LiBaYBr$_6$ [P-31c] by r2SCAN+rVV10 -> electron DOS effective mass 8.3 m_0, 300 K effective density of conduction-band states N$_C$ 6e+20 cm⁻³, energy distance from the lowest conduction band to the next 0.00 eV, hole effective mass m$_h$* 4.7 m_0, hole density-of-states effective mass 11 m_0, effective valence band density of states (300 K) 9.3e+20 cm⁻³
Rb3USb3Se8 [R-3m] by r2SCAN+rVV10 -> electron DOS effective mass 16 m_0, 300 K effective density of conduction-band states N$_C$ 1.6e+21 cm⁻³, energy separation to the next conduction band of the same spin 0.03 eV, hole effective mass m$_h$* 3.0 m_0, hole density-of-states effective mass 3.6 m_0, effective valence band density of states (300 K) 1.7e+20 cm⁻³
GaUCl$_5$ [C2/c] by r2SCAN+U -> electron DOS effective mass 18 m_0, 300 K effective density of conduction-band states N$_C$ 1.9e+21 cm⁻³, energy separation to the next conduction band of the same spin 0.00 eV, E$_{CBM}$(opposite spin) − E$_{CBM}$ 0.97 eV, hole effective mass m$_h$* 3.8 m_0, hole density-of-states effective mass 2.0 m_0
Cs$_2$PbZnO$_4$ [I-4] by DFT (r2SCAN) -> electron DOS effective mass 0.43 m_0, 300 K effective density of conduction-band states N$_C$ 7e+18 cm⁻³, energy distance from the lowest conduction band to the next 3.75 eV, hole effective mass m$_h$* 1.9 m_0, hole density-of-states effective mass 1.8 m_0, effective valence band density of states (300 K) 6.3e+19 cm⁻³
Rb$_2$Ni$_2$PtS$_4$ [Fmmm] by DFT (r2SCAN) -> electron DOS effective mass 5.2 m_0, 300 K effective density of conduction-band states N$_C$ 2.9e+20 cm⁻³, energy distance from the lowest conduction band to the next 0.22 eV, hole effective mass m$_h$* 7.4 m_0, hole density-of-states effective mass 13 m_0, effective valence band density of states (300 K) 1.2e+21 cm⁻³
Cu$_{10}$Te$_4$S$_{13}$ [Cm] by DFT (r2SCAN) -> electron DOS effective mass 1.4 m_0, 300 K effective density of conduction-band states N$_C$ 4e+19 cm⁻³, energy distance from the lowest conduction band to the next 0.14 eV, hole effective mass m$_h$* 1.1 m_0, hole density-of-states effective mass 1.1 m_0, effective valence band density of states (300 K) 3.1e+19 cm⁻³
Ba3Pd2ThO9 [P-3m1] by DFT (r2SCAN) -> electron DOS effective mass 3.2 m_0, 300 K effective density of conduction-band states N$_C$ 1.4e+20 cm⁻³, energy distance from the lowest conduction band to the next 0.00 eV, hole effective mass m$_h$* 4.1 m_0, hole density-of-states effective mass 5.7 m_0, effective valence band density of states (300 K) 3.5e+20 cm⁻³
RbLiCu2(SO4)2(OH)·H2O [Cm] by DFT (r2SCAN) -> electron DOS effective mass 9.7 m_0, 300 K effective density of conduction-band states N$_C$ 7.6e+20 cm⁻³, energy separation to the next conduction band of the same spin 2.30 eV, E$_{CBM}$(opposite spin) − E$_{CBM}$ 2.33 eV, hole effective mass m$_h$* 43 m_0, hole density-of-states effective mass 10 m_0